{"compound": "GeMg₄Ni₂O₈", "space_group": "I4/mmm", "method": "r2SCAN+U", "density [g/cc]": 4.71, "formation energy with respect to competing phases [meV atom⁻¹]": 10}